Calculations on tetragonal La₂Ni₄InGe₃ (P4̄m2) with DFT (r2SCAN) yield a Ge-4p N(EF) per eV per Ge atom of 0.46.
Calculations on rhombohedral CaLa₂Ni₆Pt₃ (R3̄m) with DFT (r2SCAN) yield a Ca-3d N(EF) per eV per Ca atom of 0.16, a La-5d N(EF) per eV per La atom of 0.27, a La-4f N(EF) per eV per La atom of 0.033, a Ni-3d N(EF) per eV per Ni atom of 0.60 and a Pt-5d N(EF) per eV per Pt atom of 0.27.